{"compound": "YLu2TaO7", "space_group": "Cmcm", "method": "TPSS", "remark": "doubtful: it includes the strain energy of another functional's geometry", "enthalpy of formation [eV/atom]": -3.5}
{"compound": "MnRh₆In₅", "space_group": "Cmmm, No. 65", "method": "r²SCAN", "enthalpy of formation [eV/atom]": -0.5}
{"compound": "HfRu₂In", "space_group": "Fm-3m, No. 225", "method": "RPA@r2SCAN", "enthalpy of formation [eV/atom]": -0.5}
{"compound": "ZrPt₂Se₆", "space_group": "C2/m, No. 12", "method": "LDA", "remark": "doubtful: it includes the strain energy of another functional's geometry", "enthalpy of formation [eV/atom]": -0.7}
{"compound": "Ca2SiSe4", "space_group": "Pnma", "method": "r2SCAN+rVV10", "enthalpy of formation [eV/atom]": -1.5}
{"compound": "CaAlSiN₃", "space_group": "Cc, No. 9", "method": "OFR2", "enthalpy of formation [eV/atom]": -1.4}
{"compound": "MgPtAu₃ScO₆", "space_group": "P6₃22, No. 182", "method": "r²SCAN", "enthalpy of formation [eV/atom]": -1.5}
{"compound": "AlMnNi2C", "space_group": "P4/mmm", "method": "GGA-PBEsol", "enthalpy of formation [eV/atom]": -0.3}
{"compound": "BaSr₂Al₂", "space_group": "Cmc2₁, No. 36", "method": "r2SCAN+rVV10", "enthalpy of formation [eV/atom]": -0.2}
{"compound": "Ag2ZnPbTe4", "space_group": "I-42m", "method": "HSE06", "enthalpy of formation [eV/atom]": -0.3}
{"compound": "Ba₃LaSb₃", "space_group": "R3c, No. 161", "method": "r2SCAN+rVV10", "enthalpy of formation [eV/atom]": -1.4}
{"compound": "MgRuGa", "space_group": "Pmmm, No. 47", "method": "r²SCAN", "enthalpy of formation [eV/atom]": -0.3}